First-principles data

According to r2SCAN shifted to the HSE06 gap, Cs3EuF6 (cesium europium fluoride) in R-3m has an onset of direct absorption at 1 per μm of 5.22 eV, a theoretical onset above band gap of 0.02 eV, an onset of direct absorption at 10 per μm of 7.31 eV, a direct absorption at 589 nm of 0.00 per μm and an efficiency of an ideal solar cell 0.5 μm thick by direct absorption of 0.0 %.